{"compound": "FeCoNi₆", "space_group": "No. 123", "method": "GGA-PBEsol", "volume of the unit cell [Å³]": 84.06, "number of formula units Z": 1}
{"compound": "IrSe2", "space_group": "Pnma", "method": "DFT-LDA", "volume of the unit cell (Z = 8) [Å³]": 457.0}
{"compound": "trizinc diarsenide (Zn₃As₂)", "space_group": "No. 224", "method": "PET-OMat-S (machine-learned potential)", "volume of the unit cell (10 atoms) [Å³]": 212.3}
{"compound": "KTi₅O₄Te₂", "space_group": "No. 123", "method": "r²SCAN", "volume of the unit cell (12 atoms) [Å³]": 207.0, "volume per atom [Å³]": 17.25}